Computed values

formula, symmetry, functional, remark, result
BaCa5Te6, C2/m, r²SCAN+rVV10, -, slope of Eg versus pressure -69.4 meV/GPa; calculated dE_g/d ln V 2.74 eV; calculated direct-gap volume deformation potential aV 1.92 eV; B 39.6 GPa
KAuF4 (potassium tetrafluoroaurate(III)), I4/mcm, DFT (r2SCAN), -, slope of Eg versus pressure -18.4 meV/GPa; calculated dE_g/d ln V 0.50 eV; calculated direct-gap volume deformation potential aV 0.46 eV; B 27.2 GPa
ScCrF6, Fm-3m, r²SCAN+U, -, "slope of Eg versus pressure 22.1 meV/GPa; calculated dE_g/d ln V -2.42 eV; calculated direct-gap volume deformation potential aV -2.56 eV; relative change in magnetic moment per unit volumetric strain, (dM/M)/(dV/V) 0.07; B 109 GPa"
RbZnP, P-6m2, r²SCAN+rVV10, -, slope of Eg versus pressure 82.1 meV/GPa; calculated dE_g/d ln V -3.22 eV; calculated direct-gap volume deformation potential aV -3.54 eV; B 39.3 GPa
Pr2SiO4Te, Pbcm, DFT (r2SCAN), 4f levels left out, slope of Eg versus pressure 9.4 meV/GPa; calculated dE_g/d ln V -1.06 eV; calculated direct-gap volume deformation potential aV -1.06 eV; B 113 GPa
Sr3MgPdO6, R-3c, DFT (r2SCAN), -, slope of Eg versus pressure 16.0 meV/GPa; calculated dE_g/d ln V -1.89 eV; calculated direct-gap volume deformation potential aV -1.61 eV; B 118 GPa
C7H14ClN10O6Sm, P-1, r²SCAN+rVV10, 4f levels left out, slope of Eg versus pressure -80.6 meV/GPa; calculated dE_g/d ln V 1.95 eV; calculated direct-gap volume deformation potential aV 1.95 eV; B 24.2 GPa
Cu2VO5, Pnnm, DFT (r2SCAN), -, "slope of Eg versus pressure 3.2 meV/GPa; calculated dE_g/d ln V -0.22 eV; calculated direct-gap volume deformation potential aV -0.32 eV; relative change in magnetic moment per unit volumetric strain, (dM/M)/(dV/V) 0.70; B 69.8 GPa"
C7H13N3, P-1, r²SCAN+rVV10, -, slope of Eg versus pressure 41.6 meV/GPa; calculated dE_g/d ln V -0.45 eV; calculated direct-gap volume deformation potential aV -0.79 eV; B 10.7 GPa
Sr(BH4)2, Pbcn, DFT (r2SCAN), -, slope of Eg versus pressure -49.3 meV/GPa; calculated dE_g/d ln V 1.16 eV; calculated direct-gap volume deformation potential aV 1.14 eV; B 23.5 GPa
C8H8Cl2CuN4O8, C2/c, r²SCAN+rVV10, -, slope of Eg versus pressure -5.0 meV/GPa; calculated dE_g/d ln V 0.12 eV; B 23.4 GPa
Sr2Pd3O8, C2/m, DFT (r2SCAN), -, slope of Eg versus pressure 7.2 meV/GPa; calculated dE_g/d ln V -0.86 eV; calculated direct-gap volume deformation potential aV -0.97 eV; B 120 GPa
BiMgGaS4, Imma, DFT (r2SCAN), -, slope of Eg versus pressure 12.9 meV/GPa; calculated dE_g/d ln V -0.94 eV; calculated direct-gap volume deformation potential aV -3.30 eV; B 72.6 GPa
La2ZnIrO6, P21/c, DFT (r2SCAN), -, "slope of Eg versus pressure -6.0 meV/GPa; calculated dE_g/d ln V 1.00 eV; calculated direct-gap volume deformation potential aV 0.87 eV; relative change in magnetic moment per unit volumetric strain, (dM/M)/(dV/V) 0.08; B 167 GPa"
C12H14O4Zn, Cc, r²SCAN+rVV10, -, slope of Eg versus pressure -7.4 meV/GPa; calculated dE_g/d ln V 0.13 eV; calculated direct-gap volume deformation potential aV 0.00 eV; B 17.4 GPa
Bi2ZnMnO6, R3, r²SCAN+U, -, "slope of Eg versus pressure 19.9 meV/GPa; calculated dE_g/d ln V -2.21 eV; calculated direct-gap volume deformation potential aV -2.19 eV; relative change in magnetic moment per unit volumetric strain, (dM/M)/(dV/V) 0.36; B 111 GPa"
V2CoIrSi2, Pm, DFT (r2SCAN), -, slope of Eg versus pressure -5.2 meV/GPa; calculated dE_g/d ln V 1.10 eV; calculated direct-gap volume deformation potential aV 0.80 eV; B 211 GPa
C7H8AuBrN2, P-1, r²SCAN+rVV10, -, slope of Eg versus pressure -182 meV/GPa; calculated dE_g/d ln V 2.18 eV; calculated direct-gap volume deformation potential aV 2.05 eV; B 11.9 GPa
Ru2Sb2O7, Fd-3m, DFT (r2SCAN), -, slope of Eg versus pressure -5.9 meV/GPa; calculated dE_g/d ln V 1.07 eV; calculated direct-gap volume deformation potential aV 0.33 eV; B 181 GPa
RbLiMoO4 (lithium rubidium molybdate), Cc, DFT (r2SCAN), -, slope of Eg versus pressure 36.1 meV/GPa; calculated dE_g/d ln V -0.83 eV; calculated direct-gap volume deformation potential aV -0.61 eV; B 23.0 GPa
HfP2O7, Pa-3, DFT (r2SCAN), -, slope of Eg versus pressure 48.5 meV/GPa; calculated dE_g/d ln V -6.92 eV; calculated direct-gap volume deformation potential aV -6.79 eV; B 143 GPa
Zr7O8N4, P1, DFT (r2SCAN), -, slope of Eg versus pressure 5.3 meV/GPa; calculated dE_g/d ln V -1.15 eV; calculated direct-gap volume deformation potential aV -1.05 eV; B 216 GPa
MgCd2Te3, Cc, r²SCAN+rVV10, -, slope of Eg versus pressure 90.4 meV/GPa; calculated dE_g/d ln V -3.72 eV; calculated direct-gap volume deformation potential aV -3.72 eV; B 41.2 GPa
RbIO4 (rubidium metaperiodate), I41/a, DFT (r2SCAN), -, slope of Eg versus pressure -4.5 meV/GPa; calculated dE_g/d ln V 0.10 eV; calculated direct-gap volume deformation potential aV 0.12 eV; B 22.8 GPa
YSe2 (yttrium diselenide), P21/c, DFT (r2SCAN), -, slope of Eg versus pressure -62.1 meV/GPa; calculated dE_g/d ln V 4.59 eV; calculated direct-gap volume deformation potential aV 2.82 eV; B 74.0 GPa
Ba2Ca2As2O, I4/mmm, r²SCAN+rVV10, -, slope of Eg versus pressure -53.8 meV/GPa; calculated dE_g/d ln V 2.75 eV; calculated direct-gap volume deformation potential aV 2.75 eV; B 51.1 GPa
ZnSnSbAs, R3m, r²SCAN+rVV10, -, slope of Eg versus pressure -14.2 meV/GPa; calculated dE_g/d ln V 0.73 eV; calculated direct-gap volume deformation potential aV -4.10 eV; B 51.8 GPa
Zn7P10, Fdd2, DFT (r2SCAN), -, slope of Eg versus pressure 3.5 meV/GPa; calculated dE_g/d ln V -0.26 eV; calculated direct-gap volume deformation potential aV -0.90 eV; B 75.3 GPa
Ba3In2O5Te, P4/mmm, DFT (r2SCAN), -, slope of Eg versus pressure 101 meV/GPa; calculated dE_g/d ln V -7.23 eV; calculated direct-gap volume deformation potential aV -7.23 eV; B 71.8 GPa
AgHgSBr, Pmma, r²SCAN+rVV10, -, slope of Eg versus pressure -32.1 meV/GPa; calculated dE_g/d ln V 0.79 eV; B 24.7 GPa
Pb4ScTa3O13, R3m, DFT (r2SCAN), -, slope of Eg versus pressure -1.4 meV/GPa; calculated dE_g/d ln V 0.16 eV; calculated direct-gap volume deformation potential aV 1.37 eV; B 115 GPa
MgSiS3, P21/m, r²SCAN+rVV10, -, slope of Eg versus pressure 29.3 meV/GPa; calculated dE_g/d ln V -0.64 eV; calculated direct-gap volume deformation potential aV 0.19 eV; B 21.7 GPa